First-principles data

Formula; Symmetry; Functional; Result
MoW3O12; P4; DFT (PBEsol); "unit cell volume (16 atoms) 216.2 Å³; volume per atom 13.51 Å³"
BeCdSSe; P3m1; MACE-MPA-0 (machine-learned potential); "conventional cell volume 85.88 Å³; number of atoms in the cell 4"